Y8Si11 (Imm2) was studied in r²SCAN, harmonic, where its top of the phonon spectrum by r2SCAN equals 438 cm⁻¹, its lowest phonon among the waves that double the cell (negative if imaginary) by r2SCAN equals 47 cm⁻¹, its ratio of the lowest phonon gap's upper edge to its lower (1 if there is no gap) by r2SCAN equals 1.07 and its harmonic heat capacity per volume at 298 K by r2SCAN equals 1.817 MJ/(m³·K).

double perovskite Ba2YSbO6 was studied in r²SCAN, harmonic, where its top of the phonon spectrum by r2SCAN equals 760 cm⁻¹, its lowest phonon among the waves that double the cell (negative if imaginary) by r2SCAN equals 80 cm⁻¹, its ratio of the lowest phonon gap's upper edge to its lower (1 if there is no gap) by r2SCAN equals 1.13 and its frequency of the octahedra's tilt by r2SCAN (negative if imaginary) equals 25.9 cm⁻¹.

Within r²SCAN, harmonic, tetragonal KPt4Ge2 (P42/mnm) is found to have a top of the phonon spectrum by r2SCAN of 241 cm⁻¹, a lowest phonon among the waves that double the cell (negative if imaginary) by r2SCAN of 39 cm⁻¹, a ratio of the lowest phonon gap's upper edge to its lower (1 if there is no gap) by r2SCAN of 1, a root-mean-square displacement of Ge along one axis at 0 K by r2SCAN of 0.0395 Å, a mean frequency of Ge's vibrations by r2SCAN of 173 cm⁻¹ and a mean force constant of Ge by r2SCAN of 139 N/m.